Computed values

We ran r²SCAN+U+rVV10 shifted to the HSE06 gap on monoclinic Ca2Cl8MnSn in P2/m, no. 10 and found that its energy at which direct absorption first reaches 1 per micrometre is 4.41 eV, its computed E_onset − Eg is 0.26 eV, its energy at which direct absorption first reaches 10 per micrometre is 4.58 eV, its optical absorption coefficient for vertical transitions at a wavelength of 589 nm is 0.00 per μm and its ideal solar cell efficiency for a 0.5 μm thick absorber with direct absorption only is 0.0 %.
We ran r²SCAN shifted to the HSE06 gap on orthorhombic Ga6Pb5S15Zn in Ama2, no. 40 and found that its energy at which direct absorption first reaches 1 per micrometre is 3.19 eV, its computed E_onset − Eg is 0.09 eV, its energy at which direct absorption first reaches 10 per micrometre is 3.41 eV, its optical absorption coefficient for vertical transitions at a wavelength of 589 nm is 0.00 per μm and its ideal solar cell efficiency for a 0.5 μm thick absorber with direct absorption only is 2.8 %.